First-principles data

At the DFT (PBEsol) level, tetragonal SrAg2O2 (strontium silver oxide) (space group I41/amd) (remark: doubtful: two programs disagree under PBEsol) shows an elastic stiffness constant C44 of 3.30 GPa.